DFT results

r2SCAN gives Co₂RhPd (P4/mmm) a volume-normalised absorption cross-section of a small spherical particle in water over 400–700 nm of 12 μm²/μm³ and a volume-normalised absorption cross-section of a small spherical particle in water over 700–1350 nm of 3.2 μm²/μm³.
PET-MAD-S 1.6 (machine-learned potential) predicts that PbGeSi (P3̄m1) (biaxial ε∥ = +1.2%, (0001) plane) has a V/N of 26.8 A^3/atom.
r2SCAN predicts that Ca₅Si₂Sb (I4/mcm) has a slope of ln(magnetic moment) vs. ln(volume) of -0.15 and a bulk modulus of 43.2 GPa.
r2SCAN gives LiIr₂Zn₄ (I4/mmm) a D_calc of 10.46 g/cm3, a signed distance to the hull of all other phases (positive above) of 20 meV atom⁻¹, a cohesive energy of the solid of 3.42 eV atom⁻¹ and a total density of states (TDOS) at EF of 0.25 per eV per atom.
r²SCAN with spin–orbit coupling gives hole transport in Na₃As (sodium arsenide) (P6₃/mmc) (remark: The undoped crystal's own electrons and holes change the coefficient by 10 μV/K or more up to 10¹⁸ per cm³ at 600 K and up to 10¹⁹ at 900 K, and the second set's often at heavier doping and lower temperature too. Those values, of which some even have their sign reversed, hang on the gap, and on giving electrons and holes the same relaxation time. r2SCAN usually makes a gap too narrow. HSE06 gives these bands a gap of 0.66 eV) a S (900 K, doping 1e+18 cm⁻³) of -236 uV/K, a S (900 K, doping 1e+19 cm⁻³) of 422 uV/K, a S (900 K, doping 1e+20 cm⁻³) of 390 uV/K and a S (900 K, doping 1e+21 cm⁻³) of 208 uV/K.
r2SCAN predicts that Rb₃Li₂ZnF₉ (P3̄m1) has a local magnetic moment on Zn of 0.37 μB.
r²SCAN+rVV10 predicts that SrMgBi₂ (P4/nmm) has a mean Sr Bader volume of 21.5 Å3, a mean Mg Bader volume of 7.9 Å3 and a mean Bi Bader volume of 48.5 Å3.
r²SCAN+U ΔSCF, scaled to measurement predicts that orthorhombic lanthanum yttrium oxide (Pnma) has an estimated energy of the first Ce³⁺ 4f–5d absorption band of 3.80 eV.
HSE06 with spin–orbit coupling predicts that CB electrons in Ag₂HgSnTeS₃ (Cm) has a S (300 K, doping 1e+18 cm⁻³) of -229 uV/K, a S (300 K, doping 1e+19 cm⁻³) of -81 uV/K and a S (300 K, doping 1e+20 cm⁻³) of -24 uV/K.
r²SCAN+rVV10 gives Pmmn Cu3Sn(100) on Pnnm FeP2(010) a d_min (film–substrate) of 2.32 Å and a dipole potential step across the interface of -0.450 eV.
HSEsol gives KLuMgSe₃ (Cmcm) a computed Eg (direct) of 3.31 eV, a computed band gap including spin-orbit coupling of 3.13 eV, a D_calc of 4.81 g/cm3 and a signed distance to the hull of all other phases (positive above) of 66 meV atom⁻¹.
r2SCAN gives Se in Ti at 900 K a grain-boundary segregation free energy ΔG_seg of -0.635 eV, a GB segregation energy at the energetically preferred site of -0.810 eV and a change in crystal volume due to one solute atom of -4.565 Å3.
r²SCAN+rVV10 predicts that the (101) La₄GeSe₃ surface (I4/mmm) (half a layer of LaSe termination above LaSe and LaGe) has a surface energy per unit area of 1.03 J/m².
r²SCAN+rVV10 predicts that Pm-3m CsCl(110) on Pm-3m CsAu(110) has a work of interfacial separation of 0.547 J/m², a d_min (film–substrate) of 3.54 Å and a dipole potential step across the interface of -0.0282 eV.
r²SCAN+rVV10 predicts that Cs₂NaTaSe₄ (Fddd) has a cesium electric field gradient (Vzz) of 4.86 ×10²¹ V/m², an electric field gradient asymmetry η at the cesium nucleus of 0.47, a Cs quadrupolar coupling magnitude of 0.403 MHz, a highest Cs NQR frequency of 0.084 MHz, a sodium electric field gradient (Vzz) of -1.10 ×10²¹ V/m² and an electric field gradient asymmetry η at the sodium nucleus of 0.12.
r²SCAN+rVV10 with HSE06 band edges predicts that trigonal Sm₂O₂S (011̄1) covered by cubic BaO (100) (remark: 4f levels left out) has a valence band offset Ev(BaO) − Ev(Sm₂O₂S) of -0.379 eV and a conduction band offset Ec(BaO) − Ec(Sm₂O₂S) of -1.09 eV.
r2SCAN predicts that Ti₃VGe₂C₂ (P3m1) has a partial DOS of Ti 3d states at EF per eV and Ti atom of 0.64, a partial DOS of V 3d states at EF per eV and V atom of 0.94, a partial DOS of Ge 4s states at EF per eV and Ge atom of 0.015, a partial DOS of Ge 4p states at EF per eV and Ge atom of 0.21 and a partial DOS of C 2p states at EF per eV and C atom of 0.053.
r²SCAN+U gives BaTb₂Mn₂O₇ (C2/m) (remark: 4f levels left out) a net magnetic moment excluding 4f moments of 8 μB per formula unit, a magnetization μ₀M without 4f moments of 0.61 T and a percentage spin polarisation at EF without 4f moments of 100.
r²SCAN+rVV10 gives a film of orthorhombic SrRuO₃ (010) on tetragonal FePt (001) a work of interfacial separation of 4.61 J/m², a d_min (film–substrate) of 1.92 Å and a ΔΦ (SrRuO₃ relative to FePt) of 0.204 eV.
HSE06 with spin–orbit coupling predicts that hole transport in Ag₂S (silver sulfide) (Cmcm) has a S (600 K, doping 1e+18 cm⁻³) of 716 uV/K, a S (600 K, doping 1e+19 cm⁻³) of 518 uV/K, a S (600 K, doping 1e+20 cm⁻³) of 322 uV/K and a S (600 K, doping 1e+21 cm⁻³) of 145 uV/K.
r2SCAN gives Ag₄Au₅ (I4/mmm) a computed band gap Eg of 0.00 eV.
perturbation theory (r²SCAN) predicts that ZnHfN₂ (P3m1) has an electronic dielectric constant supplied to AMSET of 7.5.
r2SCAN predicts that Na2LaO6I (R-3) (+2% biaxial strain in the (11-20) plane) has a computed band gap Eg of 3.24 eV.
r²SCAN+U predicts that LiCuMn₂O₆ (Cm) has a ΔE_hull of 82 meV atom⁻¹ and a D_calc of 3.79 g/cm3.
r2SCAN gives YRu₂Ge₃ (Cmcm) a bulk resistivity times mean free path along the axis where the product is largest of 33.2 ×10⁻¹⁶ Ω m².
r2SCAN predicts that LaPd₆As₄ (P6̄m2) has a D_calc of 9.38 g/cm3, a signed distance to the hull of all other phases (positive above) of 58 meV atom⁻¹, a cohesive energy of the solid of 4.25 eV atom⁻¹ and a total density of states (TDOS) at EF of 0.46 per eV per atom.
r²SCAN+rVV10 with HSE06 band edges predicts that a lanthanum-on-germanium antisite (LaGe) in La₃CuGeSe₇ (P6₃) (Δμ at the growth limit of lowest defect ΔHf) has a midgap formation energy of 2.07 eV.
r2SCAN gives Pd8AgSb2 (Immm) a color coordinate L* of 82, a colour parameter a* of 0.00, a b* (CIELAB color) of 5 and a metric chroma C*ab of 5.
r²SCAN+rVV10 gives C16H14N4S2 (Pc) a ΔE_hull of 234 meV atom⁻¹, a cohesive energy of the solid of 5.01 eV atom⁻¹ and a D_calc of 1.49 g/cm3.
r2SCAN gives Sc₄BCl₆ (Pbam) (at a temperature of 600 K) a 3rd-order/2nd-order force ratio in percent for thermal displacements with classical statistics of 26, a percentage of the inverse lifetime of heat-carrying phonons due to four-phonon collisions of 11 and a percentage contribution of tunneling to thermal conductivity of 8.
HSE06 gives CaLa2Cu2O7 (I4/mmm) a high-frequency dielectric constant ε∞ of 8.04, an optical refractive index of 2.83, an optical birefringence of 0.110, a reflectance in the transparent region below the gap of 0.229 and a high-frequency polarizability α∞ of 24.6 Å³ per formula unit.
r2SCAN predicts that MgPtAsO₆ (P3̄1c) has a √⟨u²⟩ per Cartesian component for Mg at 298 K of 0.077 Å, a √⟨u²⟩ per Cartesian component for Pt at 298 K of 0.052 Å, a √⟨u²⟩ per Cartesian component for As at 298 K of 0.059 Å and a √⟨u²⟩ per Cartesian component for O at 298 K of 0.071 Å.